Computed values

diamond-cubic Ge (space group Fd-3m), Sn on Ge's site next to Sn on Ge's site
functional: DFT-r2SCAN
lowest energy found relative to the nearest-neighbour configuration for defects 4.01 Å apart in charge state 0: -0.09 eV
lowest energy found relative to the nearest-neighbour configuration for defects 4.71 Å apart in charge state 0: -0.12 eV
lowest energy found relative to the nearest-neighbour configuration for defects 5.68 Å apart in charge state 0: -0.10 eV

wurtzite GaN (space group P63mc), C on Ga's site next to Si on Ga's site
functional: DFT-r2SCAN
lowest energy found relative to the nearest-neighbour configuration for defects 4.5 Å apart in charge state +2: 0.27 eV

4H-SiC (space group P63mc), B on Si's site next to a vacancy of C
functional: DFT-r2SCAN
lowest energy found relative to the nearest-neighbour configuration for defects 3.61 Å apart in charge state -1: 1.08 eV

bixbyite diindium trioxide (space group Ia-3), W-Zr pair (W_{In}–Zr_{In})
functional: DFT-r2SCAN
lowest energy found relative to the nearest-neighbour configuration for defects 5.08 Å apart in charge state +4: -0.09 eV
lowest energy found relative to the nearest-neighbour configuration for defects 5.13 Å apart in charge state +4: -0.13 eV